BaSrCdP2 (barium strontium cadmium phosphide) in Cmc2_1 by HSE06 => lowest optical phonon frequency at Γ (imaginary shown as negative) 66.84 cm^-1
LiGeP in R3m by PET-OMat-S (machine-learned potential) => lowest optical phonon frequency at Γ (imaginary shown as negative) 175.9 cm^-1